Computed values

Crystal  Space group  Method  Result
Al$_{3}$BN$_{2}$P$_{2}$  P3m1  r2SCAN+D3(BJ)  cell volume 103.8 Å³; number of atoms in the cell 8; volume per atom 12.97 Å³
brannerite-type V$_{2}$ZnO$_{6}$  -  r2SCAN  volume of the unit cell (Z = 2) 200.3 Å³; volume per atom 11.13 Å³
RuCa$_{3}$LiO$_{6}$  R$\bar{3}$c  r2SCAN  volume of the unit cell (hexagonal axes) 786.7 Å³; number of formula units Z 6; volume per atom 11.92 Å³
Cd$_{3}$Cs$_{2}$Te$_{4}$  Ibam  LDA  cell volume 1272 Å³; number of formula units Z 4; volume per atom 35.33 Å³
Sr$_{2}$Sb$_{2}$O$_{2}$Se$_{3}$  C2/m  HSE06  unit-cell volume 431.2 Å³; number of formula units Z 2
Zn$_{3}$CuSc$_{3}$Si$_{2}$  P$\bar{6}$2m  vdW-DF-cx  unit cell volume 143.2 Å³; number of formula units Z 1
ZnCdS$_{2}$  P3m1  PET-MAD-S 1.6 (machine-learned potential)  cell volume V (4 atoms) 89.50 Å³; volume per atom 22.38 Å³
AlCo$_{4}$La$_{2}$Ge$_{3}$  P$\bar{4}$m2  r2SCAN  cell volume V (Z = 1) 172.7 Å³